DFT results

HfSbN in Cmcm, orthorhombic by r2SCAN -> density 8.20 g/cm3, atomization energy per atom 5.67 eV per atom, electronic DOS g(E_F) 0.275 per eV per atom